Computed values

| Formula | Symmetry | Theory | Result |
|---|---|---|---|
| Tl2PdPt3S6 | P-3m1 | r2SCAN | average Bader charge of Tl 0.64 e; average Bader charge of Pd 0.57 e; average Bader charge of Pt 0.20 e; average Bader charge of S -0.41 e |
| C₁₆H₁₄O₆ | Pba2 | r2SCAN+rVV10 | average Bader charge of C 0.32 e; average Bader charge of H 0.14 e; average Bader charge of O -1.20 e |
| DyMnB₄ | Pbam | r2SCAN | average Bader charge of Dy 1.66 e; average Bader charge of Mn 0.71 e; average Bader charge of B -0.59 e |
| Tc3P | I-42m | r2SCAN | average Bader charge of Tc 0.22 e; average Bader charge of P -0.67 e |
| C₂₄H₃₂Cl₁₂N₆O₂Pd₃ | P1̄ | r2SCAN+rVV10 | average Bader charge of N -1.29 e; average Bader charge of H 0.28 e; average Bader charge of Pd 0.65 e; average Bader charge of C 0.24 e; average Bader charge of O -1.19 e; average Bader charge of Cl -0.56 e |
| Mg₂CuZn₃ | P6₃/mmc | r2SCAN | average Bader charge of Mg 1.56 e; average Bader charge of Cu -1.02 e; average Bader charge of Zn -0.70 e |
| LaScTaIr2 | I-4m2 | r2SCAN | average Bader charge of La 1.50 e; average Bader charge of Sc 1.49 e; average Bader charge of Ta 1.01 e; average Bader charge of Ir -2.00 e |
| In₁₄SnSb | Amm2 | r2SCAN | average Bader charge of In 0.04 e; average Bader charge of Sn -0.04 e; average Bader charge of Sb -0.50 e |
| LiSr₂InBr₆ | R3 | r2SCAN+rVV10 | average Bader charge of Li 0.92 e; average Bader charge of Sr 1.60 e; average Bader charge of In 0.71 e; average Bader charge of Br -0.80 e |
| Ti₆Co₂Zn | Immm | r2SCAN | average Bader charge of Ti 0.91 e; average Bader charge of Co -1.96 e; average Bader charge of Zn -1.56 e |
| Ti₂Pd₂InSb | I4̄2d | r2SCAN | average Bader charge of Ti 1.46 e; average Bader charge of Pd -1.38 e; average Bader charge of In 0.05 e; average Bader charge of Sb -0.20 e |
| PrNdO₂Cl₂ | P4mm | r2SCAN | average Bader charge of Pr 2.19 e; average Bader charge of Nd 2.18 e; average Bader charge of O -1.38 e; average Bader charge of Cl -0.80 e |